DFT results

r2SCAN run on defect chalcopyrite HgAl2S4 (remark: signs depend on the cell's orientation) finished: ionic contribution to the Pockels coefficient r41 = -2.28 pm/V, ionic contribution to the Pockels coefficient r63 = -2.43 pm/V, ionic contribution to the Pockels coefficient r51 = 0.60 pm/V, ionic contribution to the Pockels coefficient r13 = 0.20 pm/V
r2SCAN run on stannite Cu2ZnSiS4 [I-42m] (remark: signs depend on the cell's orientation) finished: ionic contribution to the Pockels coefficient r41 = 0.70 pm/V, ionic contribution to the Pockels coefficient r63 = 0.23 pm/V